{"compound": "bismuth telluride", "space_group": "R-3m", "system": "interstitial H atom", "method": "the study of a defect (r2SCAN+rVV10, against HSE06's band edges)", "formation energy of the defect with the Fermi level at mid-gap, under growth conditions that favour it [eV]": 1.50}